According to r²SCAN, Sc3PtGa3 in C2/m has a mean Bader charge on scandium atoms of 1.57 e, a mean Bader charge on platinum atoms of -1.88 e and a mean Bader charge on gallium atoms of -0.94 e.